First-principles data

| compound | symmetry | system | functional | remark | result |
|---|---|---|---|---|---|
| δ′-Ti2N | I41/amd | - | DFT-r2SCAN | - | r2SCAN resistivity of a square wire of width 8 nm at 300 K, including any spin-orbit correction 50.6 μΩ·cm; electron momentum relaxation time at 300 K (Drude model) 13.4 fs; r2SCAN Ziman electron-phonon resistivity at 77 K, SOC-corrected where applicable 3.97 μΩ·cm; r2SCAN plasma frequency 3.09 eV; phonon-limited TCR at 300 K (r2SCAN, including any SOC correction) 0.418 % per K; ratio of worst-direction to best-direction resistivity in r2SCAN, after any SOC correction 1.30 |
| NASICON-type RbSn2(PO4)3 | - | native tin interstitial, at the allowed chemical potentials that minimize its formation energy | r²SCAN with HSE06 band edges | further charges may be stable | defect formation energy E^f for a mid-gap Fermi level 1.91 eV |
| LuSi/Ge(001) interface | - | - | DFT-r2SCAN | - | specific interface energy γ_i 0.169 J m⁻² |
| Mg2CdZn7Te2O16 | C222_1, #20 | - | DFT-HSE06 | - | formation energy from the elements -1.55 eV per atom |
| C2H10CrN2O4 | P212121 | - | r²SCAN+U+rVV10 | - | electron effective mass along the c axis 38 m0; electron m* (∥ a) 50 m0 |
| magnesium uranium nitride Mg3UN4 | I4/mmm, #139 | - | DFT-r2SCAN | - | formation energy from the elements -1.31 eV per atom |
| ZrTi3Se8 | R-3m | - | N12 | doubtful: it includes the strain energy of another functional's geometry | formation energy from the elements -1.07 eV per atom |
| Sr2Sb2Te3 | R-3m, #166 | - | HSE06 with spin-orbit coupling | - | theoretical band gap E_g 0.48 eV |
| B2 CoGa | Pm-3m | - | DFT-r2SCAN | metallic, and in good metals electrons carry most of the heat | electronic thermal conductivity LσT at 300 K (Wiedemann–Franz) 110 W/m-K; ratio of bulk to shear moduli (K/G) 2.00; v_l 5.81 km s⁻¹; shear sound velocity 3.18 km s⁻¹; mean sound velocity v_m 3.55 km s⁻¹; Debye temperature 466 K; minimum lattice thermal conductivity κ_min 1.3 W/m-K |
| barium lutetium palladium oxide BaLu2PdO5 | P4/mbm, #127 | - | DFT-r2SCAN | - | convex hull distance ΔE_hull 37 meV atom⁻¹; E_coh 6.14 eV per atom; mass density 9.32 g/cm3 |
| Co-Au-Cu-Bi compound CoAuCuBi3 | P-3m1, #164 | at 3 GPa | DFT-PBEsol | - | cell volume per atom 20.7 Å^3/atom |
| K2NaIrH6 | Fm-3m | - | r²SCAN+D3(BJ) | - | m_e* 0.49 m0 |
| Sr3Fe2O4Br2 | I4/mmm, #139 | - | DFT-r2SCAN | - | DOS within ~0.4 eV of E_F 0.238 states/eV per atom; spin polarization near E_F -70.80 %; isotropic shear modulus μ (Hill approximation) 31.65 GPa; Young's modulus (Voigt–Reuss–Hill average) 76.14 GPa; single-crystal elastic constant C11 139.1 GPa; single-crystal elastic constant C12 82.06 GPa |
| calcium rhodium arsenide CaRh4As3 | P4/mmm, #123 | - | DFT-r2SCAN | - | Bader partial charge averaged over Ca sites 1.43 e; Bader partial charge averaged over Rh sites -0.25 e; Bader partial charge averaged over As sites -0.15 e |
| titanium lead oxide Ti6Pb2O | P-3m1, #164 | (10-10) face, TiPb-terminated, with 2 Ti beneath | DFT-r2SCAN | - | outward relaxation of surface Ti atoms relative to the slab center -0.09 Å; outward relaxation of surface Pb atoms relative to the slab center 0.12 Å |
| chromium telluride Cr4Te5 | I4/m, #87 | - | DFT-r2SCAN | - | mass density 6.22 g/cm3; energy above the convex hull of competing phases 80 meV atom⁻¹; E_coh 3.18 eV per atom; DOS at E_F 0.40 per eV per atom |
| AlVO4 (aluminum orthovanadate) | P-1, #2 | evaluated at temperature T = 600 K | DFT-r2SCAN | - | lattice heat conductivity 4.2 W/m-K; isotopically pure lattice thermal conductivity 4.2 W/m-K; lattice thermal conductivity including grain-boundary scattering (100 nm grains) 3.3 W/m-K; phonon thermal diffusivity 1.3 mm²/s; isochoric volumetric heat capacity 3.11 MJ/(m³ K); heat-capacity-weighted anharmonic linewidth (% of frequency) 3.1 |
| RuCo2Pt5Ni2 | P2/m | - | PBEsol+DMFT | - | largest persistent d-electron local moment in the paramagnet 1.221 μB; largest unscreened (instantaneous) d-shell local moment 1.771 μB; m*/m_band 2.195 |
| IOF3 (iodine oxide trifluoride) | P2_12_12_1, #19 | - | r²SCAN+rVV10 | - | magnitude of the O quadrupole coupling constant 10.6 MHz; highest NQR transition frequency for O 3.16 MHz |
| scandium vanadium nitride Sc5VN6 | C2/m, #12 | - | DFT-r2SCAN | - | magnetic moment 0.00 Bohr magnetons per atom |
| rubidium potassium chromium oxide RbK3Cr2O8 | P-3m1, #164 | - | DFT-r2SCAN | - | nearest-neighbour bond length d(Cr–O) 1.62 Å; nearest-neighbour bond length d(K–O) 2.51 Å; nearest-neighbour bond length d(Rb–O) 2.76 Å |
| ScAuGa | P-6m2 | - | DFT-r2SCAN | - | Bader partial charge averaged over Sc sites 1.63 e; Bader partial charge averaged over Au sites -1.44 e; Bader partial charge averaged over Ga sites -0.18 e |
| iron indium fluoride FeInF6 | R-3, #148 | evaluated at temperature T = 300 K | r²SCAN+U | - | median heat-carrier MFP 17 nm; median phonon group velocity (heat-carrying modes) 2.9 km s⁻¹; κ-weighted median phonon relaxation time 5.7 ps |
| potassium barium iron chloride KBaFe2Cl8 | P-1, #2 | - | r²SCAN+U+rVV10 | - | saturation magnetisation μ_0M_s 0.31 T; spin polarization P at the Fermi energy -100 % |
| calcium gallium germanide Ca2GaGe | Amm2, #38 | - | DFT-r2SCAN | - | EFG tensor eigenvalue V_zz for Ga -3.00 ×10²¹ V/m²; Ga quadrupolar asymmetry parameter η_Q 0.06; magnitude of the Ga quadrupole coupling constant 12.4 MHz; highest NQR transition frequency for Ga 6.20 MHz; EFG tensor eigenvalue V_zz for Ge -3.87 ×10²¹ V/m²; Ge quadrupolar asymmetry parameter η_Q 0.93 |
| rubidium lithium cadmium fluoride RbLi3Cd4F12 | Im-3, #204 | - | DFT-r2SCAN | - | formation energy from the elements -2.68 eV per atom |
| Y3ScO6 | Ia-3 | Mg on Sc's site | DD-RSH-CAM | - | E(1+/1-) - E_VBM 1.84 eV; E_CBM - E(1+/1-) 4.89 eV |
| cotunnite-type calcium hydride | Pnma, #62 | silver substituting for calcium | DFT-HSE06 | further charges may be stable | E(3+/1+) - E_VBM 1.41 eV; E_CBM - E(3+/1+) 2.64 eV; E(1+/1-) - E_VBM 1.74 eV; E_CBM - E(1+/1-) 2.31 eV |
| F-43m ErAuSn(110) with a Cmcm ZrSi2(010) overlayer | - | - | r²SCAN+rVV10 with HSE06 band edges | this method failed a lab check: a barrier's change between two metals on one substrate; 4f levels left out | electron barrier height 0.05 eV; hole barrier height -0.02 eV |
| Sr2Rh3Sb | P63/mmc | - | DFT-r2SCAN | - | Bader partial charge averaged over Sr sites 1.27 e; Bader partial charge averaged over Rh sites -0.81 e; Bader partial charge averaged over Sb sites -0.11 e |
| cesium bismuth oxide CsBiO2 | C2/c, #15 | antimony substituting for bismuth, on 1 of 8 sublattice sites | WC | doubtful: it includes the strain energy of another functional's geometry | ΔE_sub -0.55 eV |
| Co2SiGe | P21 | - | PBEsol+DMFT | - | largest persistent d-electron local moment in the paramagnet 0.100 μB; largest unscreened (instantaneous) d-shell local moment 1.337 μB; m*/m_band 1.319 |